Calculated properties

r²SCAN gives Sc3InSn2 intermetallic (No. 15) a states at Fermi level with spin-orbit coupling of 0.76 per eV per atom.
r²SCAN gives Ta2Pd9Al intermetallic (No. 123) a states at Fermi level with spin-orbit coupling of 0.55 per eV per atom.
r²SCAN predicts that Ca2Au3Bi intermetallic (No. 25) has a states at Fermi level with spin-orbit coupling of 0.33 per eV per atom.
r2SCAN+rVV10 gives the rubidium uranium zirconium selenide Rb2U2ZrSe6 (No. 12) a states at Fermi level with spin-orbit coupling of 0.14 per eV per atom.
r²SCAN predicts that the strontium silver gold germanide Sr2AgAu4Ge3 (No. 115) has a states at Fermi level with spin-orbit coupling of 0.34 per eV per atom.
r2SCAN+rVV10 predicts that the sodium plutonium bromide NaPu5Br12 (No. 12) has a states at Fermi level with spin-orbit coupling of 0.76 per eV per atom.
r²SCAN gives Y3Ir2PtSn3 intermetallic (No. 189) a states at Fermi level with spin-orbit coupling of 0.43 per eV per atom.
r²SCAN predicts that RhPt2Zn3 intermetallic (No. 123) has a states at Fermi level with spin-orbit coupling of 0.20 per eV per atom and a cohesive energy with spin-orbit coupling of 3.88 eV/atom.